We ran HSE06 on Cu4Zn2Sn2Se7S (P1) and found that its calculated lowest direct band-gap energy E_dir is 0.760 eV.
We ran r2SCAN on LaNi3CuZn (P2/m) and found that its elastic stiffness C11 is 195 GPa, its elastic stiffness C12 is 89.2 GPa, its elastic stiffness C13 is 88.3 GPa, its elastic stiffness C22 is 230 GPa, its elastic stiffness C23 is 87.8 GPa and its elastic stiffness C33 is 177 GPa.
When MnCo2Al3 (P4/mmm) is calculated with r2SCAN, the average interband ε₂ between 800 and 2500 nm is 29.
When Ba2Pt4Ga3Sn (P-4m2) is calculated with r2SCAN, the CIELAB lightness is 84, the a* value is -4, the color parameter b* is 18 and the C* is 18.
When Pu2Ir3Rh3B4 (P6/mmm) (1 + 1 superlattice) is calculated with PET-OMat-S (machine-learned potential), the bulk modulus B_0 is 223 GPa.
We ran optPBE-vdW on Nb5Pd (Cmmm) and found that its cell volume per atom is 18 Å^3/atom.
We ran r²SCANh on Sr2AuP (R3m) and found that its calculated E_g is 1.0 eV.
When C15H15NSe2 (P-1) is calculated with r²SCAN+rVV10, the m_h at 3° to [001] is 4.8 m0.
When La4Rh3Pt (Pmm2) is calculated with r2SCAN, the elastic stiffness C44 is 36.6 GPa, the elastic stiffness C55 is 15.2 GPa and the elastic stiffness C66 is 18.6 GPa.
We ran HSE06 on TmRh3C (Pm-3m) and found that its intrinsic carrier concentration at 300 K is 4.7e+20 cm^-3, its intrinsic carrier concentration at 600 K is 4.9e+20 cm^-3 and its intrinsic carrier concentration at 900 K is 5.6e+20 cm^-3.
We ran r²SCAN+rVV10 on Ba2MnAs2 (Ibam) and found that its total magnetic moment per atom is 0.0 μB per atom.
We ran r2SCAN on the 237Np Mössbauer spectrum of K4AgNp3O12 (Im-3m) and found that its Np isomer shift relative to NpAl2 is -61 mm/s.
We ran r²SCAN+rVV10 on Rb2NbCl5F (I4mm) and found that its ΔE_hull is 7 meV/atom, its cohesive energy per atom is 3.99 eV/atom and its mass density is 3.18 g cm⁻³.
We ran r2SCAN on CaAuCd (Pnma) and found that its total magnetic moment per atom is 0.0 μB per atom.
When Sc2NbAs3 (I4/mmm) is calculated with PET-OMat-S (machine-learned potential) (remark: without LO-TO splitting), the maximum zone-center phonon frequency (no LO-TO splitting) is 259 cm-1.
We ran r2SCAN on Sr4PdAu3 (Pmm2) (uniaxially strained by +1.5% along [001]) and found that its total energy per atom referenced to zero strain is 0.925 meV/atom and its uniaxial tensile stress (negative in compression) is 0.714 GPa.
When Mn4Pd3Zn (Pmmm) is calculated with r2SCAN, the mass density is 8.58 g cm⁻³, the energy above the lowest-energy combination of other phases is 50 meV/atom, the cohesive energy per atom is 3.73 eV/atom and the density of states at the Fermi level is 0.35 per eV per atom.
We ran r2SCAN on Zr2ZnSb (P2_1/m) and found that its DOS at E_F with SOC is 0.49 per eV per atom.
We ran MACE-MPA-0 (machine-learned potential) on S substituting for O (next to 4 Eu) in Eu2Sn2O7 (Fd-3m) (1 in 28) and found that its energy of substitution is 4.1 eV.
When CuTaGe (I4/mmm) is calculated with r2SCAN, the phonon contribution to the basal-plane electrical resistivity at 300 K is 29.31 μΩ cm, the phonon-limited electrical resistivity ρ_c at 300 K is 26.78 μΩ cm, the electron-phonon coupling constant λ is 0.333 and the electron mean free path λ (300 K) is 10.72 nm.
We ran mBJ on Se_O (site 1 of 2) in MoO2 (R3m) (1-in-24 replacement) and found that its calculated width of the largest electronic gap close to E_F is 0.848 eV and its calculated energy gap between occupied and unoccupied states is 0.848 eV.
When Te2SO4F6 (P2_12_12_1) is calculated with r2SCAN (remark: signs depend on the cell's orientation), the e14 coefficient is -0.19 C/m², the e25 coefficient is -0.09 C/m² and the e36 coefficient is -0.13 C/m².
When WFe5Al2 (I4/mmm) is calculated with r2SCAN, the logarithmic derivative of the magnetic moment with respect to volume is 1.74 and the hydrostatic bulk modulus is 129 GPa.
We ran the study of adsorption in HSE06 (starting from r²SCAN's structures) on HgBeS2(110) surface (I-42d) and found that its H adsorption energy (HSE06) is 0.94 eV.
When Y5Ga2 (C2/c) is calculated with r2SCAN, the logarithmic derivative of the magnetic moment with respect to volume is -0.02 and the hydrostatic bulk modulus is 52.7 GPa.
When Sr2ScZrO6 (P21/c) is calculated with r2SCAN, the elastic stiffness C44 is 69.6 GPa, the elastic stiffness C55 is 62.9 GPa, the elastic stiffness C66 is 74.2 GPa, the elastic stiffness C15 is -0.8 GPa, the elastic stiffness C25 is -1.8 GPa and the elastic stiffness C35 is 4.1 GPa.
We ran r²SCAN + SOC on Ta3S5 (P1) (remark: The undoped crystal's own electrons and holes change the coefficient by 10 μV/K or more up to 10²⁰ per cm³ at 300 K, up to 10²⁰ at 600 K and up to 10²⁰ at 900 K, and the second set's often at heavier doping and lower temperature too. Those values hang on the overlap, and on giving electrons and holes the same relaxation time. r2SCAN can close a real gap. HSE06 gives these bands no gap) and found that its S_undoped(300 K) is 6 uV/K, its S_undoped(600 K) is 22 uV/K and its S_undoped(900 K) is 47 uV/K.
We ran r2SCAN on Pt8Ge (I4/mmm) and found that its cell volume per atom is 15 Å^3/atom.
When Ru2AlP (Cmcm) is calculated with r2SCAN, the average atomic basin volume of ruthenium from Bader analysis is 17.8 Å3, the average atomic basin volume of aluminum from Bader analysis is 5.6 Å3 and the average atomic basin volume of phosphorus from Bader analysis is 12.7 Å3.
When Sr2K2NiO2Se2 (I4/mmm) is calculated with r2SCAN (remark: without LO-TO splitting), the maximum zone-center phonon frequency (no LO-TO splitting) is 377 cm-1.
When hole-type charge carriers in K2NiF4-type Sr2ZrO4 is calculated with r²SCAN + SOC, the thermoelectric power (TEP) at 300 K with doping of 1e+18 per cubic centimetre is 644 uV/K, the thermoelectric power (TEP) at 300 K with doping of 1e+19 per cubic centimetre is 447 uV/K, the thermoelectric power (TEP) at 300 K with doping of 1e+20 per cubic centimetre is 255 uV/K and the thermoelectric power (TEP) at 300 K with doping of 1e+21 per cubic centimetre is 100 uV/K.
We ran PBEsol+D3 on MgCd2Te3 (Cm) (constrained to the MgZn2Te3 lattice) and found that its calculated E_g is 1.6 eV.